First-principles data

| formula | symmetry | case | functional | isochoric heat capacity at 298 K from r2SCAN harmonic lattice dynamics [J/(mol K)] |
|---|---|---|---|---|
| Y<sub>16</sub>Zn<sub>7</sub>SnS<sub>32</sub> | P-43m, No. 215 | - | r²SCAN, harmonic, at constant volume | 1288 |
| Y<sub>2</sub>Au<sub>3</sub>Al<sub>5</sub> | Cmc2<sub>1</sub>, No. 36 | element: Al | r²SCAN, harmonic, at constant volume | 231 |